Computed values

* IrSn2 (No. 12): r²SCAN average distance from the Sn site to its first coordination shell 2.906 angstrom